Within r2SCAN+rVV10, GaGeSe$_{3}$ [P$\bar{3}$1m] (for T = 300 K) is found to have a κ$_{ph}$ of 2.3 W m-1 K-1, an isotopically pure lattice thermal conductivity of 2.3 W m-1 K-1, a lattice thermal conductivity at a grain size of 100 nm of 1.7 W m-1 K-1, a lattice thermal diffusivity of 1.4 mm²/s, an isochoric volumetric heat capacity of 1.65 MJ/(m³ K) and a heat-capacity-weighted anharmonic phonon linewidth as a percentage of frequency of 3.6. Within r2SCAN + SOC, free carriers (electrons) in InAsS$_{4}$ [I$\bar{4}$] is found to have a peak relaxation-time-normalized power factor at 300 K of 3.7 ×10¹⁰ W/(m K² s), a peak relaxation-time-normalized power factor at 600 K of 9.6 ×10¹⁰ W/(m K² s) and a peak relaxation-time-normalized power factor at 900 K of 17 ×10¹⁰ W/(m K² s). Within HSE06+BSE, C2BrNO [P-1] (at 4.5 GPa) is found to have a binding energy E$_{bind}$ of the lowest momentum-direct exciton of 2.255 eV and an energy of the first bright exciton of 2.856 eV. Within DFT-HSE06, ScCoRuSn [F$\bar{4}$3m] is found to have a calculated bandgap of 0.00 eV. LaCuSnSe$_{3}$ [Pnma] was studied in DFT-r2SCAN, where its distance to the convex hull equals 58 meV atom⁻¹, its cohesive energy E$_{c}$ equals 4.25 eV per atom, its density equals 6.15 g/cm^3 and its DFT+SOC formation energy equals -1.136 eV per atom. InAlSb$_{2}$ [R3m] was studied in r2SCAN+rVV10, where its average Bader volume of In equals 26.5 Å3, its average Bader volume of Al equals 11.1 Å3 and its average Bader volume of Sb equals 44.8 Å3. KNaMnCl$_{4}$ [P2$_{1}$/m] was studied in r2SCAN+U+rVV10, where its average electron effective mass equals 0.64 m₀. C12H9ClN2O4 [P-1] was studied in r2SCAN+rVV10, where its elastic constant C$_{45}$ equals -1.0 GPa, its elastic constant C$_{46}$ equals -2.2 GPa and its elastic constant C$_{56}$ equals -1.8 GPa. La$_{2}$H$_{2}$ClI$_{3}$ [P3m1] was studied in PET-OMat-S+D3(BJ) (machine-learned potential), where its wavenumber of the lowest-lying optical phonon at the Brillouin zone centre (negative if imaginary) equals 19.96 cm⁻¹. Within r2SCAN+rVV10 with HSE06 band edges, the point defect B$_\text{Si}$ in Sr$_{2}$GaSiP [P2$_{1}$/m] (at the allowed chemical potentials that minimize its formation energy) is found to have a defect formation energy E^f for a mid-gap Fermi level of 2.49 eV. Within DFT-r2SCAN, TiTa$_{2}$Mo [P4/mmm] is found to have a reflectance dip wavelength of 520 nm and a R at the reflectance dip of 48 %. Within DFT-PBEsol, BaIrGe$_{2}$ [R$\bar{3}$m] is found to have a wavenumber of the lowest-lying optical phonon at the Brillouin zone centre (negative if imaginary) of 63.16 cm⁻¹.